Calculated properties

[r2SCAN] Ti6N [R-3]: unit cell volume (hexagonal axes, 21 atoms) = 322.8 Å³
[r2SCAN] Hg5SSe4 [R3m]: conventional cell volume (hexagonal axes) = 869.0 Å³, number of formula units Z = 3
[r2SCAN] Ag2FeTeO6 [P1]: conventional cell volume (Z = 1) = 128.9 Å³
[r2SCAN] BaCaMn4As4 [P4/mmm]: unit cell volume = 219.1 Å³, number of atoms in the cell = 10
[SCAN] tetragonal lithium hydroxide [P4/nmm]: cell volume (Z = 2) = 52.26 Å³
[PBEsol] Cr7Ga3 [C2/m] (remark: doubtful): unit cell volume (Z = 2) = 249.1 Å³
[rVV10] tetragonal Ta-Ni-Sn compound TaNi₆Sn [P4/mmm]: unit-cell volume (Z = 1) = 103.7 Å³, volume per atom = 12.96 Å³
[PET-OMat-S (machine-learned potential)] monoclinic tungsten molybdenum silicide W₂MoSi₆ [C2/m]: cell volume V = 245.6 Å³, number of formula units Z = 2
[HSE06] trigonal Ba-Mg-Pd-Cd compound BaMgPd₂Cd₂ [P3̄m1]: unit cell volume (6 atoms) = 147.9 Å³, volume per atom = 24.65 Å³
[r2SCAN] rhombohedral Mg-Nb-Pt-Zn compound MgNb₂Pt₄Zn [R3̄m]: volume of the unit cell (hexagonal axes) = 386.3 Å³, number of atoms in the cell = 24, volume per atom = 16.10 Å³
[r2SCAN] orthorhombic Nb-Rh compound NbRh₅ [Cmmm]: conventional cell volume = 171.1 Å³, number of atoms in the cell = 12
[r2SCAN] YScInN3 [P3m1]: cell volume V = 77.46 Å³, number of formula units Z = 1
[Stillinger-Weber (force field)] orthorhombic cadmium mercury selenide CdHgSe₂ [Pmn2₁]: volume of the conventional unit cell (8 atoms) = 223.3 Å³, volume per atom = 27.91 Å³
[PBEsol] orthorhombic tungsten titanium niobium carbide WTiNb₂C₄ [Pmm2]: cell volume V = 87.01 Å³, number of formula units Z = 1
[r2SCAN] BaCo2Sn2 [I4/mmm]: unit cell volume = 236.1 Å³, number of formula units Z = 2
[rVV10] CoPd4Zn [P4/mmm]: cell volume (Z = 1) = 88.06 Å³
[r2SCAN] monoclinic La-Rh-Ir compound La₃Rh₂Ir [C2/m]: unit cell volume = 596.9 Å³, number of formula units Z = 4, volume per atom = 24.87 Å³
[r2SCAN] Y4RhAl12 [Im-3m]: unit-cell volume = 635.5 Å³, number of atoms in the cell = 34, volume per atom = 18.69 Å³
[r2SCAN] tetragonal yttrium titanium tin germanide Y₄Ti₄Sn₃Ge [I4mm] (remark: doubtful): cell volume V = 562.5 Å³, number of formula units Z = 2
[rev-vdW-DF2] hexagonal zirconium disulfide [P6₃mc]: volume of the unit cell (Z = 2) = 136.3 Å³
[LDA] tetragonal Zr-Ti-Pd compound ZrTi₂Pd [P4/mmm]: unit cell volume (Z = 1) = 66.27 Å³
[r2SCAN] Mg3La3AlGa2Si3 [C2]: unit cell volume (Z = 2) = 568.1 Å³
[r²SCAN+rVV10] tetragonal Zr-Sn compound Zr₂Sn [P4/nmm]: cell volume (6 atoms) = 136.6 Å³, volume per atom = 22.76 Å³
[optB88-vdW] orthorhombic Mo-W-Ir-Cu compound MoWIrCu [F222]: volume of the conventional unit cell = 233.1 Å³, number of formula units Z = 4